crystal	space group	theory	result
SnRuSe	P21/c	r2SCAN	5s orbital population per Sn atom (occupied states) 1.5; Sn 5s-band center vs. E<sub>F</sub> (occupied states) -6.81 eV; 5p orbital population per Sn atom (occupied states) 2.3; Sn 5p-band center vs. E<sub>F</sub> (occupied states) -2.73 eV; 4d orbital population per Ru atom (occupied states) 7.3; Ru 4d-band center vs. E<sub>F</sub> (occupied states) -2.15 eV
K2Tl2OsO6	C2/m	r2SCAN	5d orbital population per Os atom (occupied states) 4.7; centre of gravity of the occupied Os 5d states with respect to the top of the valence band -5.99 eV; 2p orbital population per O atom (occupied states) 4.8; centre of gravity of the occupied O 2p states with respect to the top of the valence band -2.85 eV
Hf2Pt2AlBi	I-42d, no. 122	r2SCAN	5d orbital population per Hf atom (occupied states) 2.9; centre of gravity of the occupied Hf 5d states with respect to the top of the valence band -2.48 eV; 5d orbital population per Pt atom (occupied states) 8.8; centre of gravity of the occupied Pt 5d states with respect to the top of the valence band -4.08 eV; 3p orbital population per Al atom (occupied states) 2.5; centre of gravity of the occupied Al 3p states with respect to the top of the valence band -2.43 eV
HfPt<sub>2</sub>Au	#59	r2SCAN	5d orbital population per Hf atom (occupied states) 3.0; Hf 5d-band center vs. E<sub>F</sub> (occupied states) -3.43 eV; 5d orbital population per Pt atom (occupied states) 9.0; Pt 5d-band center vs. E<sub>F</sub> (occupied states) -3.40 eV; 5d orbital population per Au atom (occupied states) 9.6; Au 5d-band center vs. E<sub>F</sub> (occupied states) -5.15 eV
Mg<sub>2</sub>Pt<sub>4</sub>In<sub>3</sub>	#64	r2SCAN	5d orbital population per Pt atom (occupied states) 9.2; Pt 5d-band center vs. E<sub>F</sub> (occupied states) -3.33 eV; 5s orbital population per In atom (occupied states) 1.2; In 5s-band center vs. E<sub>F</sub> (occupied states) -6.42 eV; 5p orbital population per In atom (occupied states) 2.3; In 5p-band center vs. E<sub>F</sub> (occupied states) -3.78 eV
Sr2ZnAl2	Immm	r2SCAN	3d orbital population per Zn atom (occupied states) 10; Zn 3d-band center vs. E<sub>F</sub> (occupied states) -7.37 eV; 3p orbital population per Al atom (occupied states) 3.0; Al 3p-band center vs. E<sub>F</sub> (occupied states) -2.11 eV
beta-thallous nitrate	-	r2SCAN	6s orbital population per Tl atom (occupied states) 1.9; centre of gravity of the occupied Tl 6s states with respect to the top of the valence band -2.52 eV; 6p orbital population per Tl atom (occupied states) 0.5; centre of gravity of the occupied Tl 6p states with respect to the top of the valence band -4.45 eV; 2p orbital population per N atom (occupied states) 1.8; centre of gravity of the occupied N 2p states with respect to the top of the valence band -7.67 eV
Sr<sub>2</sub>MnTiO<sub>6</sub>	#123	r2SCAN+U	3d orbital population per Mn atom (occupied states) 4.8; centre of gravity of the occupied Mn 3d states with respect to the top of the valence band -4.35 eV; 3d orbital population per Ti atom (occupied states) 1.9; centre of gravity of the occupied Ti 3d states with respect to the top of the valence band -3.48 eV; 2p orbital population per O atom (occupied states) 5.1; centre of gravity of the occupied O 2p states with respect to the top of the valence band -2.40 eV
BiPCl	C2/m	r2SCAN+rVV10	6s orbital population per Bi atom (occupied states) 1.9; centre of gravity of the occupied Bi 6s states with respect to the top of the valence band -10.60 eV; 6p orbital population per Bi atom (occupied states) 2.3; 3p orbital population per P atom (occupied states) 3.6; 3p orbital population per Cl atom (occupied states) 5.5; centre of gravity of the occupied Cl 3p states with respect to the top of the valence band -3.44 eV
ScMg<sub>3</sub>Cu<sub>8</sub>	#156	r2SCAN	3d orbital population per Sc atom (occupied states) 2.1; Sc 3d-band center vs. E<sub>F</sub> (occupied states) -2.14 eV; 3d orbital population per Cu atom (occupied states) 9.8; Cu 3d-band center vs. E<sub>F</sub> (occupied states) -3.21 eV
Ca<sub>2</sub>PdO<sub>3</sub>	#71	r2SCAN	4d orbital population per Pd atom (occupied states) 8.5; centre of gravity of the occupied Pd 4d states with respect to the top of the valence band -2.88 eV; 2p orbital population per O atom (occupied states) 5.2; centre of gravity of the occupied O 2p states with respect to the top of the valence band -3.21 eV
Rb2PbO2	P-1	r2SCAN+rVV10	4p orbital population per Rb atom (occupied states) 5.9; centre of gravity of the occupied Rb 4p states with respect to the top of the valence band -10.47 eV; 6s orbital population per Pb atom (occupied states) 1.5; centre of gravity of the occupied Pb 6s states with respect to the top of the valence band -6.46 eV; 6p orbital population per Pb atom (occupied states) 1.4; centre of gravity of the occupied Pb 6p states with respect to the top of the valence band -2.07 eV
Ca3AsP2	P-62m	r2SCAN+rVV10	4s orbital population per As atom (occupied states) 1.7; centre of gravity of the occupied As 4s states with respect to the top of the valence band -10.52 eV; 4p orbital population per As atom (occupied states) 4.5; centre of gravity of the occupied As 4p states with respect to the top of the valence band -2.39 eV; 3p orbital population per P atom (occupied states) 4.5; centre of gravity of the occupied P 3p states with respect to the top of the valence band -2.56 eV
Pr(SO<sub>4</sub>)Cl	#14	r2SCAN	5d orbital population per Pr atom (occupied states) 1.1; centre of gravity of the occupied Pr 5d states with respect to the top of the valence band -3.25 eV; 3p orbital population per S atom (occupied states) 1.2; centre of gravity of the occupied S 3p states with respect to the top of the valence band -6.34 eV; 3p orbital population per Cl atom (occupied states) 5.4; centre of gravity of the occupied Cl 3p states with respect to the top of the valence band -1.26 eV
Hf<sub>3</sub>AlO	#63	r2SCAN	5d orbital population per Hf atom (occupied states) 2.9; Hf 5d-band center vs. E<sub>F</sub> (occupied states) -2.15 eV; 3p orbital population per Al atom (occupied states) 2.4; Al 3p-band center vs. E<sub>F</sub> (occupied states) -2.62 eV; 2p orbital population per O atom (occupied states) 4.8; O 2p-band center vs. E<sub>F</sub> (occupied states) -7.46 eV
BaMgAl<sub>2</sub>Sn	#44	r2SCAN	5p orbital population per Ba atom (occupied states) 6.0; Ba 5p-band center vs. E<sub>F</sub> (occupied states) -14.02 eV; 3p orbital population per Al atom (occupied states) 2.6; Al 3p-band center vs. E<sub>F</sub> (occupied states) -2.81 eV; 5s orbital population per Sn atom (occupied states) 1.5; Sn 5s-band center vs. E<sub>F</sub> (occupied states) -7.86 eV
Ba3RhIn	C2/m	r2SCAN	5p orbital population per In atom (occupied states) 2.9; In 5p-band center vs. E<sub>F</sub> (occupied states) -1.10 eV
La<sub>2</sub>Pd<sub>3</sub>Si	#25	r2SCAN	3p orbital population per Si atom (occupied states) 2.8; Si 3p-band center vs. E<sub>F</sub> (occupied states) -2.62 eV
Ca2LaPd4Ga2	C2/m	r2SCAN	5d orbital population per La atom (occupied states) 2.0; La 5d-band center vs. E<sub>F</sub> (occupied states) -2.52 eV; 4f orbital population per La atom (occupied states) 0.2; La 4f-band center vs. E<sub>F</sub> (occupied states) -2.12 eV; 4d orbital population per Pd atom (occupied states) 9.4; Pd 4d-band center vs. E<sub>F</sub> (occupied states) -3.31 eV
BaAuZn<sub>2</sub>Al	#44	r2SCAN	3p orbital population per Al atom (occupied states) 3.0; Al 3p-band center vs. E<sub>F</sub> (occupied states) -2.54 eV
RbTlCaF<sub>4</sub>	#107	r2SCAN	2p orbital population per F atom (occupied states) 5.8; centre of gravity of the occupied F 2p states with respect to the top of the valence band -1.80 eV
C<sub>2</sub>H<sub>12</sub>F<sub>6</sub>N<sub>2</sub>O<sub>6</sub>P<sub>2</sub>U<sub>2</sub>	#2	r2SCAN+rVV10	5f orbital population per U atom (occupied states) 2.6; centre of gravity of the occupied U 5f states with respect to the top of the valence band -1.19 eV; 2p orbital population per C atom (occupied states) 2.8; centre of gravity of the occupied C 2p states with respect to the top of the valence band -6.81 eV; 3p orbital population per P atom (occupied states) 1.4; centre of gravity of the occupied P 3p states with respect to the top of the valence band -7.40 eV
Mg<sub>5</sub>Ag<sub>6</sub>Ga	#71	r2SCAN	4d orbital population per Ag atom (occupied states) 9.9; Ag 4d-band center vs. E<sub>F</sub> (occupied states) -5.49 eV; 4s orbital population per Ga atom (occupied states) 1.5; Ga 4s-band center vs. E<sub>F</sub> (occupied states) -6.55 eV; 4p orbital population per Ga atom (occupied states) 3.2; Ga 4p-band center vs. E<sub>F</sub> (occupied states) -3.19 eV
TlSr<sub>4</sub>Fe<sub>2</sub>O<sub>9</sub>	#42	r2SCAN+U	6s orbital population per Tl atom (occupied states) 0.9; Tl 6s-band center vs. E<sub>F</sub> (occupied states) -5.45 eV; 6p orbital population per Tl atom (occupied states) 0.8; Tl 6p-band center vs. E<sub>F</sub> (occupied states) -2.66 eV; 3d orbital population per Fe atom (occupied states) 5.7; Fe 3d-band center vs. E<sub>F</sub> (occupied states) -6.05 eV